Calculated properties

| Formula | Space group | Method | Remark | Result |
|---|---|---|---|---|
| AgBiSe2 | P-3m1 | r2SCAN+rVV10 shifted to the HSE06 gap | - | calculated E$_{onset}$ − E$_{g}$ 0.55 eV; direct optical absorption onset E$_{onset}$ at 10 μm⁻¹ 1.76 eV; optical absorption coefficient for vertical transitions at a wavelength of 589 nm 49 per μm; photovoltaic efficiency limit of a 0.5 μm film from direct optical transitions 16.4 % |
| K$_5$Se$_5$U | C2/m, #12 | r2SCAN+rVV10 shifted to the HSE06 gap | - | calculated E$_{onset}$ − E$_{g}$ 0.04 eV; direct optical absorption onset E$_{onset}$ at 10 μm⁻¹ 2.23 eV; optical absorption coefficient for vertical transitions at a wavelength of 589 nm 3.0 per μm; photovoltaic efficiency limit of a 0.5 μm film from direct optical transitions 20.9 % |
| trigonal BiInS$_{2}$ | No. 156 | r2SCAN+rVV10 shifted to the HSE06 gap | - | calculated E$_{onset}$ − E$_{g}$ 0.18 eV; direct optical absorption onset E$_{onset}$ at 10 μm⁻¹ 1.94 eV; optical absorption coefficient for vertical transitions at a wavelength of 589 nm 14 per μm; photovoltaic efficiency limit of a 0.5 μm film from direct optical transitions 24.2 % |
| orthorhombic CuHgSCl | No. 55 | r2SCAN+rVV10 shifted to the HSE06 gap | - | calculated E$_{onset}$ − E$_{g}$ 0.36 eV; direct optical absorption onset E$_{onset}$ at 10 μm⁻¹ 2.92 eV; optical absorption coefficient for vertical transitions at a wavelength of 589 nm 0.64 per μm; photovoltaic efficiency limit of a 0.5 μm film from direct optical transitions 18.1 % |
| Sr2LaRuO6 | C2/m | r2SCAN shifted to the HSE06 gap | - | calculated E$_{onset}$ − E$_{g}$ 0.47 eV; direct optical absorption onset E$_{onset}$ at 10 μm⁻¹ 3.17 eV; optical absorption coefficient for vertical transitions at a wavelength of 589 nm 0.00 per μm; photovoltaic efficiency limit of a 0.5 μm film from direct optical transitions 4.7 % |
| trigonal Rb$_{3}$PbGe$_{2}$Cl$_{9}$ | No. 164 | r2SCAN+rVV10 shifted to the HSE06 gap | - | calculated E$_{onset}$ − E$_{g}$ 0.04 eV; direct optical absorption onset E$_{onset}$ at 10 μm⁻¹ 2.59 eV; optical absorption coefficient for vertical transitions at a wavelength of 589 nm 5.3 per μm; photovoltaic efficiency limit of a 0.5 μm film from direct optical transitions 28.4 % |
| triclinic ZnIn$_{2}$TeSe$_{3}$ | No. 1 | r2SCAN+rVV10 shifted to the HSE06 gap | - | calculated E$_{onset}$ − E$_{g}$ 0.15 eV; direct optical absorption onset E$_{onset}$ at 10 μm⁻¹ 2.77 eV; optical absorption coefficient for vertical transitions at a wavelength of 589 nm 3.4 per μm; photovoltaic efficiency limit of a 0.5 μm film from direct optical transitions 25.1 % |
| FeZr2S4 | Cm | r2SCAN shifted to the HSE06 gap | - | calculated E$_{onset}$ − E$_{g}$ 0.11 eV; direct optical absorption onset E$_{onset}$ at 10 μm⁻¹ 1.22 eV; optical absorption coefficient for vertical transitions at a wavelength of 589 nm 39 per μm; photovoltaic efficiency limit of a 0.5 μm film from direct optical transitions 20.6 % |
| orthorhombic Rb$_{3}$VS$_{4}$ | No. 62 | r2SCAN+rVV10 shifted to the HSE06 gap | - | calculated E$_{onset}$ − E$_{g}$ 0.14 eV; direct optical absorption onset E$_{onset}$ at 10 μm⁻¹ 3.00 eV; optical absorption coefficient for vertical transitions at a wavelength of 589 nm 0.00 per μm; photovoltaic efficiency limit of a 0.5 μm film from direct optical transitions 5.9 % |
| rhombohedral MgCdTeSe | No. 160 | r2SCAN+rVV10 shifted to the HSE06 gap | - | calculated E$_{onset}$ − E$_{g}$ 0.10 eV; direct optical absorption onset E$_{onset}$ at 10 μm⁻¹ 3.45 eV; optical absorption coefficient for vertical transitions at a wavelength of 589 nm 1.6 per μm; photovoltaic efficiency limit of a 0.5 μm film from direct optical transitions 21.5 % |
| tetragonal Li$_{2}$CuSbS$_{4}$ | No. 121 | r2SCAN shifted to the HSE06 gap | - | calculated E$_{onset}$ − E$_{g}$ 0.12 eV; direct optical absorption onset E$_{onset}$ at 10 μm⁻¹ 2.23 eV; optical absorption coefficient for vertical transitions at a wavelength of 589 nm 3.2 per μm; photovoltaic efficiency limit of a 0.5 μm film from direct optical transitions 20.9 % |
| orthorhombic In$_{4}$I$_{3}$Cl | No. 65 | r2SCAN+rVV10 shifted to the HSE06 gap | - | calculated E$_{onset}$ − E$_{g}$ 0.37 eV; direct optical absorption onset E$_{onset}$ at 10 μm⁻¹ 2.55 eV; optical absorption coefficient for vertical transitions at a wavelength of 589 nm 4.2 per μm; photovoltaic efficiency limit of a 0.5 μm film from direct optical transitions 22.8 % |
| monoclinic Ag$_{3}$TaBr$_{2}$Cl$_{6}$ | No. 12 | r2SCAN+rVV10 shifted to the HSE06 gap | - | calculated E$_{onset}$ − E$_{g}$ 0.10 eV; direct optical absorption onset E$_{onset}$ at 10 μm⁻¹ 2.39 eV; optical absorption coefficient for vertical transitions at a wavelength of 589 nm 0.00 per μm; photovoltaic efficiency limit of a 0.5 μm film from direct optical transitions 16.8 % |
| monoclinic Tl$_{2}$PbGeCl$_{6}$ | No. 12 | r2SCAN shifted to the HSE06 gap + SOC | - | calculated E$_{onset}$ − E$_{g}$ 0.13 eV; direct optical absorption onset E$_{onset}$ at 10 μm⁻¹ 3.10 eV; optical absorption coefficient for vertical transitions at a wavelength of 589 nm 1.6 per μm; photovoltaic efficiency limit of a 0.5 μm film from direct optical transitions 19.1 % |
| monoclinic Ba$_{2}$AsN$_{2}$ | No. 12 | r2SCAN+rVV10 shifted to the HSE06 gap | - | calculated E$_{onset}$ − E$_{g}$ 0.07 eV; direct optical absorption onset E$_{onset}$ at 10 μm⁻¹ 1.51 eV; optical absorption coefficient for vertical transitions at a wavelength of 589 nm 41 per μm; photovoltaic efficiency limit of a 0.5 μm film from direct optical transitions 29.9 % |
| orthorhombic Na$_{4}$Sr$_{3}$P$_{4}$ | No. 71 | r2SCAN shifted to the HSE06 gap | - | calculated E$_{onset}$ − E$_{g}$ 0.28 eV; direct optical absorption onset E$_{onset}$ at 10 μm⁻¹ 2.82 eV; optical absorption coefficient for vertical transitions at a wavelength of 589 nm 3.4 per μm; photovoltaic efficiency limit of a 0.5 μm film from direct optical transitions 17.7 % |
| Cs2Pb2TeSe2 | C2/m | r2SCAN shifted to the HSE06 gap + SOC | - | calculated E$_{onset}$ − E$_{g}$ 0.63 eV; direct optical absorption onset E$_{onset}$ at 10 μm⁻¹ 1.81 eV; optical absorption coefficient for vertical transitions at a wavelength of 589 nm 21 per μm; photovoltaic efficiency limit of a 0.5 μm film from direct optical transitions 13.2 % |
| orthorhombic RbAgUSe$_{3}$ | No. 63 | r2SCAN+rVV10 shifted to the HSE06 gap | - | calculated E$_{onset}$ − E$_{g}$ 0.35 eV; direct optical absorption onset E$_{onset}$ at 10 μm⁻¹ 2.56 eV; optical absorption coefficient for vertical transitions at a wavelength of 589 nm 0.060 per μm; photovoltaic efficiency limit of a 0.5 μm film from direct optical transitions 14.7 % |
| tetragonal La$_{5}$InS$_{8}$ | No. 82 | r2SCAN shifted to the HSE06 gap | - | calculated E$_{onset}$ − E$_{g}$ 0.55 eV; direct optical absorption onset E$_{onset}$ at 10 μm⁻¹ 2.18 eV; optical absorption coefficient for vertical transitions at a wavelength of 589 nm 5.2 per μm; photovoltaic efficiency limit of a 0.5 μm film from direct optical transitions 16.2 % |
| Ag2SiP2 | I-42d | r2SCAN shifted to the HSE06 gap | - | calculated E$_{onset}$ − E$_{g}$ 1.37 eV; direct optical absorption onset E$_{onset}$ at 10 μm⁻¹ 2.47 eV; optical absorption coefficient for vertical transitions at a wavelength of 589 nm 1.2 per μm; photovoltaic efficiency limit of a 0.5 μm film from direct optical transitions 5.3 % |
| rhombohedral IrS$_{2}$Br | No. 166 | r2SCAN shifted to the HSE06 gap | - | calculated E$_{onset}$ − E$_{g}$ 0.53 eV; direct optical absorption onset E$_{onset}$ at 10 μm⁻¹ 2.19 eV; photovoltaic efficiency limit of a 0.5 μm film from direct optical transitions 14.4 % |
| monoclinic C$_{10}$H$_{10}$N$_{4}$NiS$_{4}$ | No. 15 | r2SCAN+rVV10 shifted to the HSE06 gap | - | calculated E$_{onset}$ − E$_{g}$ 0.01 eV; direct optical absorption onset E$_{onset}$ at 10 μm⁻¹ 1.79 eV; photovoltaic efficiency limit of a 0.5 μm film from direct optical transitions 21.1 % |
| monoclinic Er$_{5}$C$_{2}$Br$_{9}$ | No. 14 | r2SCAN+rVV10 shifted to the HSE06 gap | 4f levels left out | calculated E$_{onset}$ − E$_{g}$ 0.43 eV; direct optical absorption onset E$_{onset}$ at 10 μm⁻¹ 2.95 eV; optical absorption coefficient for vertical transitions at a wavelength of 589 nm 0.018 per μm; photovoltaic efficiency limit of a 0.5 μm film from direct optical transitions 14.4 % |
| monoclinic Ba$_{2}$ThBe$_{2}$As$_{4}$ | No. 12 | r2SCAN+rVV10 shifted to the HSE06 gap | - | calculated E$_{onset}$ − E$_{g}$ 0.40 eV; direct optical absorption onset E$_{onset}$ at 10 μm⁻¹ 1.95 eV; optical absorption coefficient for vertical transitions at a wavelength of 589 nm 13 per μm; photovoltaic efficiency limit of a 0.5 μm film from direct optical transitions 14.5 % |
| monoclinic Na$_{3}$TcO$_{4}$ | No. 13 | r2SCAN shifted to the HSE06 gap | - | calculated E$_{onset}$ − E$_{g}$ 0.19 eV; direct optical absorption onset E$_{onset}$ at 10 μm⁻¹ 1.75 eV; optical absorption coefficient for vertical transitions at a wavelength of 589 nm 17 per μm; photovoltaic efficiency limit of a 0.5 μm film from direct optical transitions 22.6 % |
| monoclinic GaVF$_{4}$ | No. 15 | r2SCAN+U shifted to the HSE06 gap | - | calculated E$_{onset}$ − E$_{g}$ 0.01 eV; direct optical absorption onset E$_{onset}$ at 10 μm⁻¹ 2.71 eV; optical absorption coefficient for vertical transitions at a wavelength of 589 nm 0.00 per μm; photovoltaic efficiency limit of a 0.5 μm film from direct optical transitions 11.1 % |
| K6O2BrCl | Cmmm | r2SCAN+rVV10 shifted to the HSE06 gap | - | calculated E$_{onset}$ − E$_{g}$ 0.06 eV; direct optical absorption onset E$_{onset}$ at 10 μm⁻¹ 5.26 eV; optical absorption coefficient for vertical transitions at a wavelength of 589 nm 0.00 per μm; photovoltaic efficiency limit of a 0.5 μm film from direct optical transitions 13.8 % |
| tetragonal Tl$_{2}$GaAlS$_{4}$ | No. 82 | r2SCAN shifted to the HSE06 gap + SOC | - | calculated E$_{onset}$ − E$_{g}$ 0.43 eV; direct optical absorption onset E$_{onset}$ at 10 μm⁻¹ 3.43 eV; optical absorption coefficient for vertical transitions at a wavelength of 589 nm 0.00 per μm; photovoltaic efficiency limit of a 0.5 μm film from direct optical transitions 5.4 % |
| rhombohedral GdGePO | No. 166 | r2SCAN+rVV10 shifted to the HSE06 gap | - | calculated E$_{onset}$ − E$_{g}$ 0.76 eV; direct optical absorption onset E$_{onset}$ at 10 μm⁻¹ 1.97 eV; optical absorption coefficient for vertical transitions at a wavelength of 589 nm 12 per μm; photovoltaic efficiency limit of a 0.5 μm film from direct optical transitions 12.3 % |
| monoclinic Ba$_{2}$Ag$_{5}$BiS$_{6}$ | No. 12 | r2SCAN shifted to the HSE06 gap | - | calculated E$_{onset}$ − E$_{g}$ 0.39 eV; direct optical absorption onset E$_{onset}$ at 10 μm⁻¹ 2.86 eV; optical absorption coefficient for vertical transitions at a wavelength of 589 nm 0.00 per μm; photovoltaic efficiency limit of a 0.5 μm film from direct optical transitions 12.7 % |
| Eu2ScNbO7 | Imma | r2SCAN shifted to the HSE06 gap | - | calculated E$_{onset}$ − E$_{g}$ 0.27 eV; direct optical absorption onset E$_{onset}$ at 10 μm⁻¹ 3.22 eV; optical absorption coefficient for vertical transitions at a wavelength of 589 nm 0.00 per μm; photovoltaic efficiency limit of a 0.5 μm film from direct optical transitions 5.9 % |
| triclinic NaMnTiS$_{3}$ | No. 2 | r2SCAN shifted to the HSE06 gap | - | calculated E$_{onset}$ − E$_{g}$ 0.17 eV; direct optical absorption onset E$_{onset}$ at 10 μm⁻¹ 1.84 eV; photovoltaic efficiency limit of a 0.5 μm film from direct optical transitions 24.4 % |